Calculations on Pt13As2S24 (C2/m) (temperature: 300) with r2SCAN yield an isotopically pure average lattice thermal conductivity at 300 K (r2SCAN, BTE) of 43.65 W m-1 K-1, a relative weight of four-phonon processes in the scattering of heat-conducting phonons at 300 K (r2SCAN Boltzmann transport) of 6.4 % and a cutoff MFP giving half of the total lattice thermal conductivity at 300 K by the BTE with the r2SCAN meta-GGA of 168.0 nm.